Simulation summary

According to MACE-MPA-0 (machine-learned potential), Lu6UO12 in R-3 has a unit cell volume (hexagonal axes, 57 atoms) of 761.6 Å³. According to PBEsol, Cs2HgGeSe4 in I-4 has a unit cell volume of 536.2 Å³ and a number of atoms in the cell of 16. At the r2SCAN level, CoAlSi in P4/nmm shows a unit cell volume of 81.84 Å³ and a number of atoms in the cell of 6. At the EAM (force field) level, Ti8Ta in I4/mmm shows a unit cell volume (Z = 2) of 321.6 Å³.